Calculated properties

BEEF-vdW run on tetragonal Ni2CuSn (I-4m2, No. 119) finished: ΔEf = -0.1 eV per atom
r²SCAN run on trigonal Lu2CoGa3 (P-3m1, No. 164) finished: ΔEf = -0.6 eV per atom
r²SCAN run on cubic Ca2Pd6Be (Fm-3m, No. 225) finished: ΔEf = -0.7 eV per atom
HSE run on Y3Au2Ga (P4/mmm) (remark: doubtful: it includes the strain energy of another functional's geometry) finished: ΔEf = -0.8 eV per atom
rev-vdW-DF2 run on hexagonal BaSn5 (P6/mmm, No. 191) finished: ΔEf = -0.4 eV per atom
r²SCAN run on monoclinic MnCuAu4 (C2/m, No. 12) finished: ΔEf = -0.2 eV per atom
HSE06+D3 run on monoclinic SrBi2O4 (C2/m, No. 12) finished: ΔEf = -1.8 eV per atom
r²SCAN run on cubic SrCa3Pd (Pm-3m, No. 221) finished: ΔEf = -0.3 eV per atom
HSE run on Ta3Pd2 (I4/mmm) finished: ΔEf = -0.4 eV per atom
r²SCAN run on monoclinic Ni7Pd5 (C2/m, No. 12) finished: ΔEf = 0.1 eV per atom
r²SCAN run on rhombohedral Sc4Zn3Sn (R-3m, No. 166) finished: ΔEf = -0.5 eV per atom
r2SCAN+rVV10 run on monoclinic CaCe2I6 (C2/m, No. 12) finished: ΔEf = -1.6 eV per atom
HSEsol run on cubic calcium indate (CaIn2O4) (Fd-3m, No. 227) finished: ΔEf = -2.1 eV per atom
r²SCAN run on RbLa(CO3)2 (C2/c) finished: ΔEf = -2.3 eV per atom
r²SCAN run on orthorhombic TiMo5 (Cmmm, No. 65) finished: ΔEf = -0.1 eV per atom
MACE-MPA-0 (machine-learned potential) run on Ag6Zn (C2/m) finished: ΔEf = 0.0 eV per atom